Computed values

Task: estimate the r2SCAN+rVV10, for its lowest face result for As3 Li1 Si3 (space group P6_3/m).
Answer: specific surface energy 0.26 J/m² and ionization potential of the surface 4.37 eV

Q: What does r2SCAN, for its lowest face give for In2Hf4N3 (indium hafnium nitride) (space group P-3m1)?
A: The specific surface energy is 0.67 J/m² and the work function Φ is 4.03 eV.